* InTiAl2Sb4 [I-4]: PET-OMat-S (machine-learned potential) lowest ω_opt(Γ) (< 0 if imaginary) 49.11 1/cm
* NaCd2InSe3S [Cm]: DFT-r2SCAN lowest ω_opt(Γ) (< 0 if imaginary) 48.07 1/cm, average high-frequency dielectric constant 5.448, static refractive index n(0) averaged over directions 2.334
* KAuO [I4/mmm]: HISS lowest ω_opt(Γ) (< 0 if imaginary) 41.75 1/cm
* MgYIr2Ge2 [P-3m1]: DFT-PBEsol lowest ω_opt(Γ) (< 0 if imaginary) 79.47 1/cm
* In2Ga4As3Sb3 [P3m1]: DFT-PBEsol lowest ω_opt(Γ) (< 0 if imaginary) 27.08 1/cm, mean phonon thermal conductivity κph at a temperature of 300 K 13.23 W/mK, lattice thermal conductivity κ⊥ (normal to c) at 300 K 14.70 W/mK, isotropic average of the lattice thermal conductivity tensor at 300 K in the absence of isotopic disorder 13.36 W/mK
* SrC2N2Se2 [C2/c]: DFT-r2SCAN lowest ω_opt(Γ) (< 0 if imaginary) 30.45 1/cm, average high-frequency dielectric constant 3.476, static refractive index n(0) averaged over directions 1.864
* Ba2InPO6 [Fm-3m]: PET-OMat-S (machine-learned potential) lowest ω_opt(Γ) (< 0 if imaginary) 132.9 1/cm
* Cu2In2S3Te [C2], +1.2% shear strain between [100] and [010]: DFT-PBEsol lowest ω_opt(Γ) (< 0 if imaginary) 63.91 1/cm
* ScPt6In [P4/mmm]: PET-OMat-S (machine-learned potential) lowest ω_opt(Γ) (< 0 if imaginary) 73.31 1/cm
* Be2SnSiP4 [I-4]: DFT-PBEsol lowest ω_opt(Γ) (< 0 if imaginary) 127.5 1/cm, mean phonon thermal conductivity κph at a temperature of 300 K 40.87 W/mK, lattice thermal conductivity κ⊥ (normal to c) at 300 K 43.24 W/mK, lattice thermal conductivity in the c direction at 300 K 36.15 W/mK, isotropic average of the lattice thermal conductivity tensor at 300 K in the absence of isotopic disorder 44.79 W/mK
* CaMn2As2 [P-3m1]: HISS (remark: not the ground state) lowest ω_opt(Γ) (< 0 if imaginary) 96.61 1/cm
* NaHSe (sodium hydrogen selenide) [P21/m]: DFT-PBEsol lowest ω_opt(Γ) (< 0 if imaginary) 47.45 1/cm, average high-frequency dielectric constant 4.109, static refractive index n(0) averaged over directions 2.027